Calculated properties

formula, space group, system, functional, remark, result
F-43m BN(110) on P63mc CdSe(11-20), -, -, r²SCAN+rVV10, -, work of separation 0.304 J/m²; shortest distance across 2.77 Å; interface dipole 0.336 eV
Ti3CdC2, P63/mmc, -, r²SCAN with the coupling to phonons, -, "Sommerfeld coefficient γ in r2SCAN, with any correction for spin-orbit coupling 5.88 mJ/(mol K²)"
amorphous Si70B30 oxynitride with 43% N, -, -, r²SCAN+rVV10, a learned potential made the glass, longitudinal speed of sound 7.75 km/s; transverse speed of sound 4.48 km/s
CaLa₂MoO₆, "P2₁/c, #14", "(001) facet, terminated by O over 2 La, from the bulk band edges", r²SCAN+U, -, surface ionization energy 2.70 eV
Ru(0001) on ZrO2(110) (polar orthorhombic hafnia structure), -, -, r²SCAN+rVV10, -, spacing 1.87 Å
Tl₂MnSnTe₄, "I4̄2m, #121", at T = 300 K, r²SCAN+rVV10, -, lattice thermal conductivity 0.40 W/(m K); isotopically pure lattice thermal conductivity 0.41 W/(m K); lattice thermal conductivity in 100 nm grains 0.35 W/(m K); lattice thermal diffusivity 0.32 mm²/s; isochoric heat capacity 1.27 MJ/(m³ K); heat capacity weighted anharmonic linewidth percent of frequency 7.6
La₅Sn₃, "P6₃/mcm, #193", -, r²SCAN, -, "rms displacement at 298 K (La, c) 0.120 Å; rms displacement at 298 K (La, perpendicular to c) 0.109 Å; rms displacement at 298 K (Sn, c) 0.116 Å; rms displacement at 298 K (Sn, perpendicular to c) 0.098 Å"
La₄Y₃MgTe₈, "R3̄m, #166", -, r²SCAN+rVV10, -, "electrons per atom (filled shells, La 5d) 2.3; electrons per atom (filled shells, La 4f) 0.2; band centre from the Fermi level (filled shells, La 4f) -2.06 eV; electrons per atom (filled shells, Y 4d) 2.2; electrons per atom (filled shells, Te 5s) 1.6; band centre from the Fermi level (filled shells, Te 5s) -12.55 eV"